DFT results

Compound & Symmetry & Functional & Remark & Result \\
\hline
BaPbRu$_{2}$O$_{6}$ & P4/nbm & HSE06 & another spin order may be lower & magnetic moment 4.00 μB/formula unit \\
CsPb$_{7}$ & R-3m & r²SCAN & - & total magnetic moment per formula unit 0.00 μB \\